r2SCAN predicts that CaPd<sub>6</sub>Sn<sub>4</sub> [P-6m2] has a hyperbolic spectral bandwidth Δ(ħω) of 0.00 eV and an avg. Im ε<sub>inter</sub> for λ from 800 to 2500 nm of 45.
HSE06 gives Y<sub>2</sub>In [P6<sub>3</sub>/mmc] (uniaxially strained by +1.2% along [1-100]) a softest optical mode frequency at q = 0 (negative if unstable) of 66.98 1/cm.
r2SCAN+rVV10 predicts that trigonal ZrSe<sub>2</sub>(0001) covered by tetragonal BaO<sub>2</sub>(001) has an ideal work of separation (W<sub>sep</sub>) of 0.37 J m-2, a minimum atom–atom distance between film and substrate of 2.92 Å and an interface dipole potential step ΔV of -0.82 eV.
r2SCAN predicts that TlPbVO<sub>5</sub> [C2/c] has an electron density-of-states effective mass of 1.1 m0, a CB effective density of states at 300 K of 3.1e+19 cm^-3, a CB1–CB2 separation of 1.52 eV, a valence-band hole effective mass of 2.0 m0, a valence band DOS mass of 4.4 m0 and an effective valence band density of states (300 K) of 2.3e+20 cm^-3.
r2SCAN gives the 3d core orbital of germanium in chalcopyrite CdGeP<sub>2</sub> (reference: germanium, in space group 227) a binding energy relative to the valence band maximum of 29.67 eV, a shift in binding energy of 0.31 eV, an initial-state component of the XPS chemical shift of 0.17 eV and a final-state contribution to the CLS of 0.14 eV.
r2SCAN gives Li6HgSn [R-3m] a DOS at E<sub>F</sub> of 0.32 per eV per atom.
r2SCAN gives K2RuOs3O12 [C2] a DOS at E<sub>F</sub> of 0.26 per eV per atom.
LAK predicts that Fe4Pt2Pd2GaSi2Ge [I4mm] has a mean density of states in a window of roughly ±0.4 eV centred on E<sub>F</sub> of 0.538 states/eV per atom, a spin polarization near the Fermi level of -50.76 % and a largest atomic spin magnetic moment of 2.599 Bohr magnetons.
r2SCAN+U gives Na6MnCl8 [Fm-3m] a rigidity modulus of 14.7 GPa, a modulus of elasticity of 36.6 GPa, a negative ratio of transverse to axial strain of 0.24, a density of 2.27 g/cm3, a hydrostatic bulk modulus of 23.7 GPa and an elastic anisotropy index Aᵁ of 0.23.
r2SCAN+rVV10 predicts that TlErTe<sub>2</sub> [R-3m] has a ratio of bulk to shear moduli (K/G) of 1.63, a longitudinal elastic wave velocity (v<sub>l</sub>) of 2.95 km s⁻¹, a v<sub>t</sub> of 1.71 km s⁻¹, a Debye sound velocity v<sub>D</sub> of 1.90 km s⁻¹, a T<sub>Debye</sub> of 176 K and a glass limit of κ<sub>lat</sub> of 0.34 W/mK.
r2SCAN+rVV10 predicts that the (001) surface of Ga6S7 [P21/m] has a γ<sub>surf</sub> of 0.24 J m-2.
r2SCAN+rVV10 gives Ag<sub>4</sub>IBrCl<sub>2</sub> [I-4] a formation energy relative to the convex hull of 71 meV/atom, a cohesive energy of the solid of 2.72 eV per atom, a density of 5.10 g/cm3 and a formation energy E<sub>f</sub> calculated with spin–orbit coupling (SOC) of -0.434 eV per atom.
HSE06 predicts that Al3VN4 [P63/mmc] has a bulk modulus K at the HSE06 level of 302 GPa, a modulus of rigidity from HSE06 of 260 GPa and a Young's modulus calculated with HSE06 of 607 GPa.
HSE06+SOC predicts that p-type carriers in TlAlO<sub>2</sub> [Fd-3m] has a S (900 K, doping 1e+18 cm⁻³) of 846 μV K⁻¹, a S (900 K, doping 1e+19 cm⁻³) of 647 μV K⁻¹, a S (900 K, doping 1e+20 cm⁻³) of 449 μV K⁻¹ and a S (900 K, doping 1e+21 cm⁻³) of 250 μV K⁻¹.
r2SCAN predicts that Ba<sub>2</sub>Zr<sub>3</sub>O<sub>8</sub> [C2/m] has an arithmetic mean of the Voigt and Reuss shear moduli of 40.78 GPa, a polycrystalline Young's modulus (Hill) of 108.7 GPa, a Poisson's ratio (Voigt–Reuss–Hill average) of 0.333, a polycrystalline longitudinal sound velocity of 5.607 km s⁻¹, a polycrystalline transverse sound velocity of 2.805 km s⁻¹ and a Debye temperature from elastic constants of 366.7 K.
r2SCAN gives BaBeUS<sub>4</sub> [P2<sub>1</sub>/m] a mean net atomic charge of Ba from Bader analysis of 1.53 e, a mean net atomic charge of Be from Bader analysis of 1.67 e, a mean net atomic charge of U from Bader analysis of 2.16 e and a mean net atomic charge of S from Bader analysis of -1.34 e.
r2SCAN predicts that NiCuZn<sub>5</sub> [P4/mmm] has a real part of the relative permittivity at 633 nm of -11 and an Im(ε) at 633 nm of 8.7.
r2SCAN+U predicts that CaFe3Ti4O12 [Im-3] has an average QTAIM atomic volume of Ca of 11.3 Å³, an average QTAIM atomic volume of Fe of 10.0 Å³, an average QTAIM atomic volume of Ti of 6.7 Å³ and an average QTAIM atomic volume of O of 11.8 Å³.
r2SCAN gives La<sub>2</sub>ThS<sub>5</sub> [Pnma] (absolute temperature 600 K) a median heat-carrier MFP of 21 nm, a κ-weighted median phonon speed of 2.3 km s⁻¹ and a κ-weighted median phonon relaxation time of 7.3 ps.
r2SCAN predicts that a self-trapped hole polaron in monoclinic GaAlO<sub>3</sub> [C2/m] has an E<sub>trap</sub> of 0.63 eV, a level energy relative to the VBM (E − E<sub>VBM</sub>) of 1.93 eV and a distortion energy E<sub>dist</sub> of 1.30 eV.
r2SCAN predicts that LaNi2Rh [R-3m] has a NN Ni–Rh separation of 2.46 Å and a NN La–Ni separation of 2.66 Å.
r2SCAN+U predicts that Cs<sub>2</sub>NaUCl<sub>6</sub> [Fm-3m] (remark: has imaginary modes) has a most negative phonon frequency of -27 1/cm and a highest phonon frequency ω<sub>max</sub> of 284 1/cm.
r2SCAN predicts that Y<sub>6</sub>MgRh<sub>2</sub> [Immm] has a heat of formation of -0.47 eV per atom.
r2SCAN predicts that SrCu<sub>6</sub>As<sub>4</sub> [I4/mmm] has a ħω_p of 4.16 eV, an rms band velocity at the Fermi level of 5.85 ×10⁵ m/s, a ρλ of 17.3 ×10⁻¹⁶ Ω m², a minimum plasma frequency of 3.72 eV, a largest principal plasma frequency of 4.36 eV and a figure of merit ρλ along the optimal transport axis of 16.2 ×10⁻¹⁶ Ω m².
r2SCAN+rVV10 gives orthorhombic BaGeO<sub>3</sub>(001) covered by cubic Pd(100), coincidence cell 2 (remark: this method failed a lab check: work of separation) an ideal work of separation (W<sub>sep</sub>) of 0.993 J m-2.
r2SCAN+rVV10 predicts that Na<sub>3</sub>ScSb<sub>2</sub>Se<sub>6</sub> [C2/m] has a m<sub>h</sub> at 2° to [100] of 0.20 m0, a hole effective mass along b of 0.60 m0 and a hole effective mass at 2° from the c* axis of 1.5 m0.
PBEsol gives K3AuO2 [Ibam] a softest optical mode frequency at q = 0 (negative if unstable) of 47.05 1/cm, an average ε<sub>∞</sub> of 3.712 and a zero-frequency electronic refractive index (directional average) of 1.927.
HSE06 predicts that LaPmBr<sub>5</sub> [P2<sub>1</sub>/m] (remark: 4f levels left out) has a calculated minimum direct band gap of 1.04 eV.
r2SCAN+rVV10 gives Ag<sub>2</sub>MnP<sub>2</sub>S<sub>6</sub> [C2/c] a number of 4d electrons per silver atom in filled states of 9.8, an occupied Ag 4d band centre relative to the VBM of -3.35 eV, a number of 3d electrons per manganese atom in filled states of 5.3, an occupied Mn 3d band centre relative to the VBM of -2.61 eV, a number of 3p electrons per phosphorus atom in filled states of 2.9 and a number of 3p electrons per sulfur atom in filled states of 4.7.
HSE12s predicts that Cr2Pd [P4/nmm] (at 2 GPa) has a softest optical mode frequency at q = 0 (negative if unstable) of 102.7 1/cm.
r2SCAN predicts that SrAgSn [Imm2] has an elastic stiffness constant C<sub>11</sub> of 108 GPa, an elastic stiffness constant C<sub>12</sub> of 24.3 GPa, an elastic stiffness constant C<sub>13</sub> of 33.5 GPa, an elastic stiffness constant C<sub>22</sub> of 61.4 GPa, an elastic stiffness constant C<sub>23</sub> of 26.5 GPa and an elastic stiffness constant C<sub>33</sub> of 97.4 GPa.
r2SCAN shifted to the HSE06 gap predicts that SrLaO<sub>2</sub>(O<sub>2</sub>) [Cm] has a refractive index for 589 nm light polarised at an angle of 33° to the a-axis of 2.51, a real part of the refractive index for E ∥ b at 589 nm of 2.57 and a n (λ = 589 nm, E at 25° to c) of 2.66.